First-principles data

According to LDA, Sc₃B₅N₈ (space group P3m1) has a unit cell volume of 154.3 Å³ and a number of atoms in the cell of 16.
At the r2SCAN level, BAl₃P₂As₂ (space group Cmm2) shows a unit cell volume of 307.5 Å³ and a number of atoms in the cell of 16.
According to r²SCAN+SOC, Zn₄CuAu₂ (space group R3̄m) has a unit cell volume (hexagonal axes) of 329.4 Å³ and a number of atoms in the cell of 21.
According to r2SCAN, fluorite-type cobalt disilicide has a unit cell volume (Z = 4) of 150.1 Å³.
According to PBE, Mg₂CaSb₂ (space group P3̄m1) has a unit cell volume of 144.0 Å³, a number of atoms in the cell of 5 and a volume per atom of 28.81 Å³.
According to r²SCAN+D3(BJ)-ATM, Ti₃SiC (space group Pnma) has a unit cell volume of 265.8 Å³, a number of atoms in the cell of 20 and a volume per atom of 13.29 Å³.
According to r2SCAN, Ag₅Au (space group P6̄2m) has a unit cell volume of 104.1 Å³, a number of atoms in the cell of 6 and a volume per atom of 17.35 Å³.
According to PET-MAD-S 1.6 (machine-learned potential), LiCu2SbS4 (space group I-42m) has a unit cell volume of 321.8 Å³ and a number of atoms in the cell of 16.
According to PBEsol, Mn₂RbAsSe (space group I4̄m2) (remark: not the ground state) has a unit cell volume of 270.2 Å³ and a number of atoms in the cell of 10.
According to r²SCAN+rVV10, PuCuCsCl₆ (space group C2) has a unit cell volume of 1172 Å³ and a number of formula units Z of 4.
At the r2SCAN level, HfZnAl (space group P-6m2) shows a unit cell volume of 50.64 Å³ and a number of atoms in the cell of 3.
According to r2SCAN, Mo₄Nb (space group Fmmm) has a unit cell volume (20 atoms) of 321.5 Å³.
At the r2SCAN level, LaZnP (space group P63/mmc) shows a unit cell volume of 125.4 Å³ and a number of atoms in the cell of 6.
At the r²SCAN+rVV10 level, grossite calcium dialuminate shows a unit cell volume of 591.8 Å³ and a number of atoms in the cell of 48.
According to PBEsol, Ge3Se2O4 (space group P1) has a unit cell volume (9 atoms) of 157.1 Å³ and a volume per atom of 17.46 Å³.
According to r2SCAN, Al₃Ni₂Y (space group P6/mmm) has a unit cell volume of 94.02 Å³ and a number of formula units Z of 1.
At the PBEsol level, NiPdZr₄ (space group I422) shows a unit cell volume (12 atoms) of 223.7 Å³.
According to r2SCAN, Ba₂GeSiP₄ (space group P1) has a unit cell volume of 205.0 Å³ and a number of formula units Z of 1.
At the HSE06+D3(BJ) level, Nb₃ZrS₈ (space group P3̄m1) shows a unit cell volume (Z = 1) of 222.1 Å³.
According to MACE-MPA-0 (machine-learned potential), Ti₂Sc₂O₇ (space group Fd3̄m) has a unit cell volume (88 atoms) of 959.3 Å³.
At the r²SCAN+U level, Li7V2O6F3 (space group C2/m) shows a unit cell volume of 602.6 Å³ and a number of formula units Z of 4.
According to PBEsol, CuAg₇ (space group Fmmm) has a unit cell volume (Z = 4) of 513.6 Å³ and a volume per atom of 16.05 Å³.
At the PBEsol level, CaMgS₂ (space group R3̄m) shows a unit cell volume (hexagonal axes) of 237.2 Å³ and a number of atoms in the cell of 12.
According to r²SCAN+rVV10, UCl₄F (space group I4/m) has a unit cell volume (Z = 2) of 328.2 Å³.
According to r2SCAN, Cu2Au2Zn7 (space group C2/m) has a unit cell volume of 317.9 Å³, a number of atoms in the cell of 22 and a volume per atom of 14.45 Å³.
According to r2SCAN, BiNb₆ (space group P4/nmm) has a unit cell volume (Z = 2) of 280.8 Å³.
At the r²SCAN+rVV10 level, PdPt₂Co (space group P4/mmm) shows a unit cell volume (4 atoms) of 56.15 Å³.
According to MACE-MPA-0 (machine-learned potential), CoAg₂Mo (space group Cmcm) has a unit cell volume of 250.3 Å³ and a number of formula units Z of 4.
At the PBE+U level, MgFeMo2O8 (space group C2/m) shows a unit cell volume (48 atoms) of 676.3 Å³.
According to MACE-MPA-0 (machine-learned potential), Ta₂Mg₂O₇ (space group Fd3̄m) has a unit cell volume (88 atoms) of 1098 Å³.
At the r2SCAN level, NaTmMg2Pb4 (space group I4/mmm) shows a unit cell volume (Z = 2) of 417.4 Å³.
According to PBE, L12 PtFe₃ (space group Pm3̄m) has a unit cell volume (4 atoms) of 52.02 Å³.